We ran HSE06 on Y4Te3Se5 (Fmm2) (remark: doubtful: the cell and its end members may not have kept one structure) and found that its mixing energy relative to YTe2 and YSe2 in the P4/nmm structure is 31.21 meV per atom.